1. Sc4AgAl3 (I4/mmm, No. 139): r2SCAN-L enthalpy of formation -0.4 eV atom⁻¹
2. BaBeUN3 (P21/m, No. 11): r²SCAN enthalpy of formation -1.4 eV atom⁻¹